Ba2Au6AlSi in Immm by DFT (r2SCAN) -> volume-normalized absorption cross section of a small nanosphere in water (400–700 nm) 25 μm²/μm³, volume-normalized absorption cross section of a small nanosphere in water (700–1350 nm) 8.1 μm²/μm³
CaLa2Ag9 in R-3m by DFT (r2SCAN) -> volume-normalized absorption cross section of a small nanosphere in water (400–700 nm) 30 μm²/μm³, volume-normalized absorption cross section of a small nanosphere in water (700–1350 nm) 3.6 μm²/μm³
Y2RhZn2 in C2/c by DFT (r2SCAN) -> volume-normalized absorption cross section of a small nanosphere in water (400–700 nm) 18 μm²/μm³, volume-normalized absorption cross section of a small nanosphere in water (700–1350 nm) 5.6 μm²/μm³
CrMnCuAu in I-4m2 by DFT (r2SCAN) -> volume-normalized absorption cross section of a small nanosphere in water (400–700 nm) 13 μm²/μm³, volume-normalized absorption cross section of a small nanosphere in water (700–1350 nm) 6.1 μm²/μm³
Hf2TaGe6 in C222 by DFT (r2SCAN) -> volume-normalized absorption cross section of a small nanosphere in water (400–700 nm) 9.5 μm²/μm³, volume-normalized absorption cross section of a small nanosphere in water (700–1350 nm) 3.8 μm²/μm³
HfRhIrAl in I-4m2 by DFT (r2SCAN) -> volume-normalized absorption cross section of a small nanosphere in water (400–700 nm) 16 μm²/μm³, volume-normalized absorption cross section of a small nanosphere in water (700–1350 nm) 2.8 μm²/μm³
CaScRh2 in P4/mmm by DFT (r2SCAN) -> volume-normalized absorption cross section of a small nanosphere in water (400–700 nm) 28 μm²/μm³, volume-normalized absorption cross section of a small nanosphere in water (700–1350 nm) 5.5 μm²/μm³
CaCu3Ga2 in Cmcm by DFT (r2SCAN) -> volume-normalized absorption cross section of a small nanosphere in water (400–700 nm) 20 μm²/μm³, volume-normalized absorption cross section of a small nanosphere in water (700–1350 nm) 4.7 μm²/μm³